Q: What does optB88-vdW give for F3Sc [Pm-3m]?
A: The modulus of elasticity in shear (isotropic) is 42.2 GPa, the effective isotropic Young modulus Y is 110 GPa, the ν (polycrystalline) is 0.305, the c11 is 246 GPa, the c12 is 18.2 GPa and the c13 is 18.2 GPa.